DFT results

CSiW (No. 107) was studied in DFT-PBEsol, where its volume of the unit cell equals 70.55 Å³ and its number of atoms in the cell equals 6.

zinc orthosilicate phase II was studied in DFT-r2SCAN, where its volume of the unit cell equals 316.8 Å³ and its number of atoms in the cell equals 28.

Within DFT (LDA), Zn4S3Se (Amm2) is found to have a volume of the unit cell (16 atoms) of 311.3 Å³.

Within DFT-PBEsol, CMn6 (No. 162) is found to have a volume of the unit cell of 68.31 Å³ and a number of atoms in the cell of 7.

copper(II) hydroxyfluoride (No. 14) was studied in r2SCAN+U+rVV10, where its volume of the unit cell equals 153.9 Å³ and its number of formula units Z equals 4.

BiMg6O30RhSn10 (No. 8) was studied in DFT-HSE06, where its volume of the unit cell (Z = 2) equals 1241 Å³.

In2OSi (No. 122) was studied in DFT-r2SCAN, where its volume of the unit cell equals 339.8 Å³ and its number of formula units Z equals 4.

cubic aluminum monophosphide was studied in PET-OMat-S (machine-learned potential), where its volume of the unit cell equals 167.1 Å³ and its number of atoms in the cell equals 8.

Within HISS, ordered Sn0.5Ge0.4Si0.1 (No. 160) is found to have a volume of the unit cell (hexagonal axes) of 841.6 Å³ and a number of atoms in the cell of 30.

Within MACE-MPA-0 (machine-learned potential), AuCaGa (No. 62) is found to have a volume of the unit cell (12 atoms) of 262.6 Å³.

rock-salt yttrium(III) nitride was studied in DFT-r2SCAN, where its volume of the unit cell equals 117.4 Å³, its number of atoms in the cell equals 8 and its volume per atom equals 14.68 Å³.

C5H7F2N5 (No. 62) was studied in rVV10, where its volume of the unit cell (76 atoms) equals 674.7 Å³.